{"formula": "Pb₃Sn₃S₂Se₄", "sg": "#5", "xc": "SOGGA", "volume [Å³/atom]": 26.0}
{"formula": "CaLaNS", "sg": "R3m", "case": "holes", "xc": "HSE06 + spin-orbit coupling", "maximum PF/τ at 300 K [×10¹⁰ W/(m K² s)]": 31, "maximum PF/τ at 600 K [×10¹⁰ W/(m K² s)]": 51, "maximum PF/τ at 900 K [×10¹⁰ W/(m K² s)]": 56}
{"formula": "NiCo₃", "sg": "#59", "xc": "DFT-r2SCAN", "elastic modulus c11 [GPa]": 440, "elastic modulus c12 [GPa]": 121, "elastic modulus c13 [GPa]": 127, "elastic modulus c22 [GPa]": 392, "elastic modulus c23 [GPa]": 168, "elastic modulus c33 [GPa]": 398}
{"formula": "ZnO₀.₀₃₃S₀.₉₆₇", "sg": "#186", "case": "substitutionally disordered alloy", "xc": "DFT-r2SCAN", "ΔH_f [eV atom⁻¹]": -0.99}
{"formula": "ordered Zr₀.₅Ti₂.₅S₄", "sg": "#65", "xc": "DFT-PBEsol", "ΔH_f [eV atom⁻¹]": -1.49}
{"formula": "film of hexagonal V₂AlC(0001) on rhombohedral MoS₂(0001)", "xc": "r²SCAN+rVV10", "shortest interfacial contact distance [angstrom]": 2.28, "interfacial dipole energy [eV]": 0.10}
{"formula": "ZnMn", "sg": "#129", "xc": "DFT-r2SCAN", "ΔH_f [eV atom⁻¹]": -0.06}
{"formula": "Mo4O4(PO4)5", "sg": "Cc", "xc": "r²SCAN+U", "electron density-of-states effective mass [mₑ]": 8.8, "effective DOS N_c (T = 300 K) [cm⁻³]": 6.5e+20, "gap to the next-higher conduction band in the same spin channel [eV]": 0.00, "energy of the opposite-spin conduction band minimum above the CBM [eV]": 0.03, "effective mass of holes [mₑ]": 12, "hole DOS mass m_dh [mₑ]": 9.0}
{"formula": "Mn4Pd4Pt5", "sg": "I4/m", "xc": "DFT-r2SCAN", "Fermi-level density of states g(E_F) in the presence of SOC [per eV per atom]": 0.57}
{"formula": "L12 Ni₃Si", "case": "[110], [001] shear strain component = +2.25%", "xc": "BEEF-vdW", "lowest q = 0 optical phonon frequency ν_opt (minus sign if imaginary) [cm⁻¹]": 185.4}
{"formula": "Pt₂Ru", "sg": "#71", "xc": "DFT-PBEsol", "lowest q = 0 optical phonon frequency ν_opt (minus sign if imaginary) [cm⁻¹]": 108.7}
{"formula": "Fe₂CoCsCl₈", "sg": "#2", "xc": "r²SCAN+U+rVV10", "ΔH_f [eV atom⁻¹]": -1.25}
{"formula": "C10H18CdO9", "sg": "C2/c", "xc": "r²SCAN+rVV10 shifted to the HSE06 gap", "refractive index for 589 nm light polarised at an angle of 23° to the a-axis": 1.58, "index of refraction at 589 nm for light polarized 30° from the c-axis": 1.70, "n (E ∥ b, λ = 589 nm)": 1.75}
{"formula": "ordered GeSe₀.₈₇₅S₀.₁₂₅", "sg": "#2", "case": "selenium vacancy (VSe), 2i site, fractional coordinates 0.39, 0.41, 0.65, growth regime where this defect forms most readily", "xc": "r²SCAN+rVV10 with HSE06 band edges", "remark": "further charges may be stable", "defect formation energy of the +2 charge state for E_F at the valence band edge [eV]": 1.08, "defect formation energy of the +1 charge state for E_F at the valence band edge [eV]": 1.58, "defect formation energy of the 0 charge state for E_F at the valence band edge [eV]": 1.88}
{"formula": "La3CS2", "sg": "C2/c", "xc": "DFT-r2SCAN", "sulfur 3p band centre (filled states only, Fermi level at zero) [eV]": -4.31}
{"formula": "Zn₂Cd₃SSe₄", "sg": "#160", "xc": "Stillinger-Weber (force field)", "second-order elastic constant C44 [GPa]": 26.53, "Poisson's ratio (Voigt–Reuss–Hill average)": 0.276, "polycrystalline longitudinal sound velocity [km s⁻¹]": 4.361, "polycrystalline transverse sound velocity [km s⁻¹]": 2.427, "Debye temperature from elastic constants [K]": 275.1}
{"formula": "half-Heusler VFeSb(110)/rhombohedral BaTiO₃(112̄0) interface", "xc": "r²SCAN+rVV10 with HSE06 band edges", "valence band offset of VFeSb with respect to BaTiO₃ [eV]": 3.01, "conduction band offset of VFeSb with respect to BaTiO₃ [eV]": 0.78}
{"formula": "ZnLi₂GeSe₄", "sg": "#7", "xc": "DFT-r2SCAN", "band gap pressure coefficient [meV/GPa]": -2.4, "calculated volume deformation potential of the band gap a_V [eV]": 0.09, "calculated direct band gap deformation potential ∂E_g,dir/∂ln V [eV]": -2.08, "modulus of hydrostatic compression [GPa]": 37.3}
{"formula": "Ag₂KCs₃F₉", "sg": "#164", "xc": "DFT-r2SCAN", "energy offset ΔE to the next same-spin valence band [eV]": 0.25}
{"formula": "RuLa₂Ba₄SbO₁₂", "sg": "#12", "case": "neutral ruthenium vacancy (VRu), Ru-rich chemical potentials", "xc": "DFT-r2SCAN", "formation energy [eV]": 9.54}
{"formula": "VMg₁₅", "sg": "#187", "xc": "DFT-r2SCAN", "V 3d contribution to N(E_F) in states per eV per V atom": 0.69}
{"formula": "NbZr₃N₄", "sg": "#166", "xc": "DFT-r2SCAN", "ρλ figure of merit along the worst transport axis [×10⁻¹⁶ Ω m²]": 10.4}
{"formula": "Te₁₇Se₁₂", "sg": "#1", "xc": "r²SCAN+rVV10", "electron density-of-states effective mass [mₑ]": 2.3, "effective DOS N_c (T = 300 K) [cm⁻³]": 9e+19, "gap to the next-higher conduction band [eV]": 0.11, "effective mass of holes [mₑ]": 1.2, "hole DOS mass m_dh [mₑ]": 2.3, "effective DOS N_v (T = 300 K) [cm⁻³]": 9e+19}
{"formula": "CaRhIr2B2", "sg": "Cmmm", "xc": "DFT-r2SCAN", "electric field gradient V_zz at Ca [×10²¹ V/m²]": 5.00, "Ca quadrupolar asymmetry parameter η_Q": 0.19, "abs(C_Q) for Ca [MHz]": 4.93, "highest Ca NQR frequency [MHz]": 1.05}